First-principles data

| compound | space group | theory | remark | result |
|---|---|---|---|---|
| hcp magnesium metal | #194 | MEAM (force field) | - | unit-cell volume 46.35 Å³; number of atoms in the cell 2 |
| nickel metaphosphate (NiP₂O₆) | #15 | r²SCAN+U | - | unit-cell volume (Z = 4) 399.2 Å³ |
| HfTl₂S₃ | #12 | DFT-r2SCAN | - | conventional cell volume (24 atoms) 637.2 Å³ |
| MgB₂GeO₆ | #148 | TM | - | volume of the conventional unit cell (hexagonal axes) 261.4 Å³; number of formula units Z 3 |
| monoclinic AgCNS | - | DFT-r2SCAN | - | unit cell volume (32 atoms) 570.2 Å³; volume per atom 17.82 Å³ |
| Bi₃Na₇O₁₀ | #12 | r²SCAN+D3 | - | unit-cell volume (40 atoms) 530.0 Å³ |
| Cs₂Cd₂PBi | #99 | DFT-HSE06 | - | volume of the unit cell (Z = 1) 206.5 Å³ |
| TiMnAu4Zn2 | P4/mmm | PET-OMat-S (machine-learned potential) | - | conventional cell volume (Z = 1) 131.6 Å³; volume per atom 16.45 Å³ |
| Ru₂CaSrO₆ | #44 | SevenNet-l3i5 (machine-learned potential) | - | volume of the unit cell 244.6 Å³; number of formula units Z 2; volume per atom 12.23 Å³ |
| rock-salt yttrium mononitride | #225 | DFT-PBEsol | - | conventional cell volume 114.5 Å³; number of atoms in the cell 8; volume per atom 14.31 Å³ |
| PNbO₄ | #63 | DFT-HSE06 | - | unit cell volume 395.3 Å³; number of formula units Z 4; volume per atom 16.47 Å³ |
| GaZnAu | #216 | DFT-r2SCAN | - | unit cell volume 220.4 Å³; number of atoms in the cell 12 |
| bismuth oxyselenide (Bi₂O₂Se) | #139 | DFT-PBE | - | volume of the unit cell (10 atoms) 190.9 Å³ |
| Cd₂TlCsSb₂ | #164 | DFT-r2SCAN | doubtful: it relaxed to a cell whose proportions differ from the given one's by over 8% | cell volume V (6 atoms) 215.2 Å³ |
| AgAu2Cu2 | C2/m | r²SCAN+SOC | - | unit cell volume 150.9 Å³; number of atoms in the cell 10 |
| KRh2GeP | Pnma | r²SCAN+rVV10 | - | unit cell volume 410.0 Å³; number of formula units Z 4 |